| Crystal | Space group | Theory | Result |
|---|---|---|---|
| C₃₈H₃₂F₂N₂Si₂ | P-1 | r2SCAN+rVV10 | nearest-neighbour H–C distance 1.08 angstrom; shortest N–N distance 1.26 angstrom; shortest C–C distance 1.38 angstrom; nearest-neighbour Si–F distance 1.62 angstrom |
| Ca₂Cu₄Si₃P | P4mm | DFT (r2SCAN) | nearest-neighbour Si–P distance 2.31 angstrom; shortest Si–Si distance 2.36 angstrom; nearest-neighbour Cu–Si distance 2.37 angstrom; nearest-neighbour Ca–P distance 3.03 angstrom; nearest-neighbour Ca–Si distance 3.06 angstrom |
| CuSO₃ | C2/m | r2SCAN+rVV10 | nearest-neighbour S–O distance 1.52 angstrom; nearest-neighbour Cu–O distance 1.93 angstrom |
| C₁₀H₁₈Cu₃N₄O₁₆P₄ | P-1 | r2SCAN+rVV10 | nearest-neighbour H–O distance 0.97 angstrom; nearest-neighbour N–H distance 1.03 angstrom; nearest-neighbour H–C distance 1.07 angstrom; nearest-neighbour N–C distance 1.33 angstrom; nearest-neighbour C–O distance 1.43 angstrom; nearest-neighbour P–O distance 1.52 angstrom |